DFT results

r²SCAN+rVV10 gives GaRhBa2 (R3m) a n(Ba 5p) per atom summed over filled states of 6.0, a Ba 5p-band center vs. E_F (occupied states) of -14.13 eV, a n(Rh 4d) per atom summed over filled states of 8.7, a Rh 4d-band center vs. E_F (occupied states) of -2.19 eV, a n(Ga 4s) per atom summed over filled states of 1.5 and a Ga 4s-band center vs. E_F (occupied states) of -6.41 eV. r²SCAN + spin-orbit coupling predicts that holes in MgAl4O7 (C2/c) has a largest ratio of power factor to scattering time at 300 K of 6.3 ×10¹⁰ W/(m K² s), a largest ratio of power factor to scattering time at 600 K of 9.3 ×10¹⁰ W/(m K² s) and a largest ratio of power factor to scattering time at 900 K of 11 ×10¹⁰ W/(m K² s). r²SCAN + spin-orbit coupling gives valence-band holes in Ba2SiP2 (P2_1/c) (remark: The undoped crystal's own electrons and holes change the coefficient by 10 μV/K or more up to 10¹⁸ per cm³ at 600 K and up to 10¹⁹ at 900 K, and the second set's often at heavier doping and lower temperature too. Those values, of which some even have their sign reversed, hang on the gap, and on giving electrons and holes the same relaxation time. r2SCAN usually makes a gap too narrow. HSE06 gives these bands a gap of 0.80 eV) a 900 K Seebeck coefficient when doped to 1e+18 carriers per cubic centimeter of -137 μV/K, a 900 K Seebeck coefficient when doped to 1e+19 carriers per cubic centimeter of 228 μV/K, a 900 K Seebeck coefficient when doped to 1e+20 carriers per cubic centimeter of 251 μV/K and a 900 K Seebeck coefficient when doped to 1e+21 carriers per cubic centimeter of 100 μV/K. PBEsol with the coupling to phonons predicts that La2Cu15Al2 (R-3m) has a γ of 41.95 mJ/(mol K²). r2SCAN gives PtRhMnMg (F-43m) a net spin moment of 1.15 μB/atom. r²SCAN+rVV10 gives VS2 (P63/mmc) (layer: kind 1 of 2) an E_exf per unit area of 22.1 meV Å⁻², an E_exf of 65 meV/atom, an ionisation energy of the monolayer of 5.72 eV and a monolayer electron affinity χ of 5.63 eV. DD-RSH-CAM gives an O vacancy in calcium gallate (P2_1/c) (crystallographic site 4e, x/a = 0.03, y/b = 0.53, z/c = 0.82) (remark: further charges may be stable) a transition level (2+/0) above E_v of 4.13 eV and a transition level (2+/0) below E_c of 2.67 eV. r2SCAN predicts that CuYLa2O5 (P-6m2) has a net spin moment of 0.00 μB/atom. r²SCAN with HSE06 band edges predicts that La on Sn's site in La2SnS5 (Pbam) (in the growth that favours it most) (remark: further charges may be stable) has a defect formation energy at the valence band maximum (q = +1) of 1.91 eV, a defect formation energy at the valence band maximum (q = 0) of 0.98 eV and a defect formation energy at the valence band maximum (q = -1) of 1.25 eV. r2SCAN predicts that La2Ag4Al5 (Immm) has a shear modulus G of 41.9 GPa, an elastic modulus (E) of 107 GPa, a Poisson's ratio of 0.27, a crystallographic density D_x of 6.01 g/cm3, a bulk modulus (K) of 76.2 GPa and an elastic anisotropy (universal index) of 0.20. r2SCAN gives Re2CuNaO8 (C2/m) a r2SCAN band gap before spin-orbit correction of 1.18 eV. PBEsol predicts that Al3Pt2 (P-3m1) (uniaxial strain ∥ [11-20]: +2%) has a V/N of 16.0 Å³/atom.